Calculations on tetragonal CrMoO6 (P4mm) with PBEsol yield a unit-cell volume (Z = 1) of 107.4 Å³. Calculations on tetragonal NaIn3P2Se2 (P-4m2) with OFR2 yield a cell volume V of 221.3 Å³ and a number of atoms in the cell of 8.